r²SCAN gives La2O7Si2 in No. 1 (remark: signs depend on the cell's orientation) a piezoelectric modulus e11 of 0.10 C/m², a piezoelectric modulus e12 of 0.00 C/m², a piezoelectric modulus e13 of 0.16 C/m², a piezoelectric modulus e14 of -0.06 C/m², a piezoelectric modulus e15 of 0.10 C/m² and a piezoelectric modulus e16 of -0.01 C/m².
r²SCAN gives Au3Sb4Tm3 in No. 220 a Fröhlich α (electrons) of 0.209, an electron polaron binding energy Ep of 2.6 meV, an electron-polaron mass m_pol of 0.28 mₑ, an αh of 0.346, an E_bind of the hole polaron of 4.3 meV and a hole polaron effective mass of 0.76 mₑ.
r²SCAN gives Ba5In in C2/m an elastic stiffness C46 of -1.9 GPa.
r²SCAN gives Co2Pd2Zr7 in No. 44 an unscreened plasma energy of the conduction electrons of 2.38 eV, a lowest unscreened intraband plasma energy over electric-field directions of 1.66 eV, a lowest plasmon energy ħω_pl of 14.76 eV, a plasmonic FOM (−Re ε/Im ε) at 633 nm of 0.09, a solar absorptance at zero transmittance of 40 % and a daylight transmission at 10 nm thickness of 21 %.
r²SCAN predicts that FeSc8Sn2 in No. 71 has an elastic stiffness C11 of 136 GPa, an elastic stiffness C12 of 36.9 GPa, an elastic stiffness C13 of 36.7 GPa, an elastic stiffness C22 of 124 GPa, an elastic stiffness C23 of 42.0 GPa and an elastic stiffness C33 of 124 GPa.
r²SCAN0 gives Br3Rb in No. 166 (with the lattice vectors of KBr3) a theoretical smallest direct gap of 4.586 eV.
GW (G0W0@HSE06) predicts that S2Ti in No. 194 has a theoretical bandgap energy of 0.8 eV. As measured, S2Ti (CdI2 type, P-3m1) has a band gap of 0.3 eV (single crystal).
HSE06 predicts that KEu4S5 in C2/m has a theoretical single-spin-channel band gap of 3.40 eV.